[DFT (r2SCAN)] VZrMg₁₄ in Amm2, #38: magnetization M = 0.0 μB per atom
[DFT (r2SCAN)] Co₃Fe₂Ge in P3̄m1, #164: cell volume per atom = 12 Å3/atom
[hybrid DFT (HSE06)] Al₂Pd₅La in I4/mmm, #139: cell volume per atom = 17 Å3/atom
[DFT (r2SCAN)] TiMg₃BaN₄ in Cm, #8: highest longitudinal-optic (LO) polar mode frequency = 783 cm⁻¹
[DFT (r2SCAN)] BiZnSrH in P3m1, #156, (112̄0) slab: surface ionization potential (IP) = 4.3 eV
[HSE06 with spin–orbit coupling] AgBSe2 in P-1, holes: max. power factor/τ (T = 300 K) = 8.0 ×10¹⁰ W/(m K² s), max. power factor/τ (T = 600 K) = 22 ×10¹⁰ W/(m K² s), max. power factor/τ (T = 900 K) = 35 ×10¹⁰ W/(m K² s)
[r2SCAN+U] Fe₂(SeO₃)₃ (ferric selenite) in P6₃/m, #176, at a temperature of 600 K: a-axis phonon thermal conductivity κph = 0.99 W/m·K, κph ∥ b = 0.99 W/m·K, lattice thermal conductivity κl in the c direction = 2.9 W/m·K
[r2SCAN+rVV10] LuO₂H₂Cl in P2₁/m, #11, at a temperature of 300 K: cubic anharmonic force as a percentage of the harmonic force at classical thermal displacements = 17
[DFT (r2SCAN)] CoGe₄ in P3₁21, #152: reflectance at 450 nm = 63 %, reflectance at 550 nm = 63 %, reflectance at 633 nm = 62 %, reflectance at 650 nm = 62 %
[r2SCAN with HSE06 band edges] tetragonal PbTiO3 in P4mm, interstitial Mo (remark: further charges may be stable): (6+/5+) level relative to the valence band maximum = 0.80 eV, (6+/5+) level's depth below the conduction band minimum = 2.26 eV, (5+/4+) level relative to the valence band maximum = 0.89 eV, (5+/4+) level's depth below the conduction band minimum = 2.17 eV, (4+/2+) level relative to the valence band maximum = 1.74 eV, (4+/2+) level's depth below the conduction band minimum = 1.32 eV
[DFT (r2SCAN)] ordered Cd₀.₆Zn₀.₄S in I4̄m2, #119: energy at which optical absorption first reaches 10 per micrometre = 3.349 eV, reflectance (589 nm) = 20.69 %, refractive index at a wavelength of 589 nm = 2.657, optical extinction coefficient at a wavelength of 589 nm = 0.164, refractive index at a wavelength of 193 nm = 2.526, optical extinction coefficient at a wavelength of 193 nm = 1.845
[r2SCAN+rVV10] C₂₅H₃₄O₃ in P1, #1: formation energy per atom = -0.2 eV/atom
[r2SCAN+U] V₂Fe₂O₇ in C2/m, #12: formation energy per atom = -2.1 eV/atom
[DFT (r2SCAN)] Zr2NiPdAg2In2 in P-4m2: electric field gradient (EFG) Vzz at zirconium nuclei = -0.74 ×10²¹ V/m², EFG asymmetry parameter η at the Zr site = 0.36, absolute value of eQV_zz/h at the zirconium nucleus = 3.17 MHz, highest nuclear quadrupole resonance frequency of zirconium = 0.928 MHz, electric field gradient (EFG) Vzz at nickel nuclei = 0.08 ×10²¹ V/m², EFG asymmetry parameter η at the Ni site = 0.00
[DFT (r2SCAN)] wurtzite lanthanum nitride: static dielectric constant = 17
[DFT (r2SCAN)] PtTbGe in Pnma, #62: electron occupation of the 5d subshell per terbium atom = 2.1, band center ε_5d − EF of occupied Tb states = -2.89 eV, electron occupation of the 5d subshell per platinum atom = 8.9, band center ε_5d − EF of occupied Pt states = -3.72 eV, electron occupation of the 4s subshell per germanium atom = 1.4, band center ε_4s − EF of occupied Ge states = -9.10 eV
[DFT (r2SCAN)] ordered Hf₀.₅Zr₀.₅Al in P4/mmm, #123: g(EF) = 0.66 per eV per atom
[DFT (r2SCAN)] Tm6NiTe2 in P-62m: formation energy per atom = -0.8 eV/atom
[DFT (PBEsol)] PbSn₃Cs₄Sb₄ in P3m1, #156, -0.8% (101̄0) biaxial strain: cell volume per atom = 40 Å3/atom
[DFT (r2SCAN)] Ag₆Pt₇ in R3̄m, #166: ωp = 4.41 eV, square root of the mean-square Fermi velocity = 5.28 ×10⁵ m/s, ρ0 × λ = 14.6 ×10⁻¹⁶ Ω m², minimum plasma frequency = 2.40 eV, maximum plasma frequency = 5.13 eV, ρ × λ (best axis) = 11.1 ×10⁻¹⁶ Ω m²
[DFT (r2SCAN)] Ti₁₀Ge₃As₃ in P6̄2m, #189: electric field gradient (EFG) Vzz at germanium nuclei = 7.36 ×10²¹ V/m², EFG asymmetry parameter η at the Ge site = 0.72, absolute value of eQV_zz/h at the germanium nucleus = 34.9 MHz, highest nuclear quadrupole resonance frequency of germanium = 5.56 MHz, electric field gradient (EFG) Vzz at arsenic nuclei = 6.79 ×10²¹ V/m², EFG asymmetry parameter η at the As site = 0.80
[optB88-vdW] orthorhombic dicobalt silicide: magnetization M = 0.2 μB per atom
[hybrid DFT (HSE06)] monoclinic ZrO2 in P21/c, N on O's site next to a vacancy of O (remark: the host may rearrange around N_O–v_O(+7); N_O–v_O(+7) may not be converged; shallow levels aren't counted): most positive stable charge state = 7 e
[DFT (r2SCAN)] NbTaC in P3m1, #156, (0001) slab, Ta-terminated, with C beneath: work function = 4.9 eV
[r2SCAN with HSE06 band edges] AuSbO₃ in C2/m, #12, V(Sb) defect, equilibrated with the crystal's decomposition phases (remark: further charges may be stable; The perfect crystal gains by a distortion that a defect or a carrier set off in another calculation, so it is probably unstable at 0 K, and these numbers are for the undistorted form): charge-state -1 formation energy (EF at the VB maximum) = 5.32 eV, charge-state -2 formation energy (EF at the VB maximum) = 5.72 eV, charge-state -3 formation energy (EF at the VB maximum) = 6.93 eV
[HSE06 with spin–orbit coupling] Sr₃WO₆ (tristrontium tungstate) in C2/m, #12, CB electrons: max. power factor/τ (T = 300 K) = 14 ×10¹⁰ W/(m K² s), max. power factor/τ (T = 600 K) = 32 ×10¹⁰ W/(m K² s), max. power factor/τ (T = 900 K) = 42 ×10¹⁰ W/(m K² s)
[hybrid DFT (HSE06)] MnMg₂O₄ in P4₁22, #91: max. abs. magnetic moment per Mn atom (within atomic spheres) = 2.64 μ_B
[DFT (r2SCAN)] Bi5O7(NO3) in P21/c, self-trapped hole: self-trapping energy = 0.62 eV, height of the level above the top of the valence band = 1.43 eV, energy cost of the lattice distortion = 0.81 eV
[DFT (r2SCAN)] AgIn(SeO4)2 in C2/m: bulk modulus B = 28.8 GPa
[DFT (r2SCAN)] GaMnNd₃S₇ in P6₃, #173, at a temperature of 600 K: a-axis phonon thermal conductivity κph = 0.88 W/m·K, κph ∥ b = 0.88 W/m·K, lattice thermal conductivity κl in the c direction = 1.3 W/m·K
[DFT (r2SCAN)] Al₆Co₅Li in Cmmm, #65: electron occupation of the 3d subshell per cobalt atom = 8.1, band center ε_3d − EF of occupied Co states = -1.86 eV, electron occupation of the 3p subshell per aluminum atom = 2.4, band center ε_3p − EF of occupied Al states = -4.09 eV
[DFT-LDA] L12 Pt3In in Pm-3m: average DOS within approximately ±0.2 eV of the Fermi level = 0.764 states/eV per atom, avg. Fermi velocity vF = 3.916 10⁵ m/s